DFT results

With HSE06 hybrid DFT, we obtain for KAgMnCl4 (P21/m, No. 11) a calculated energy band gap of 4.5 eV. Calculations on LaMn3Ga4O12 (Im-3, No. 204) with r2SCAN+U yield an average La Bader charge of 2.16 e, an average Mn Bader charge of 1.82 e, an average Ga Bader charge of 2.01 e and an average O Bader charge of -1.30 e.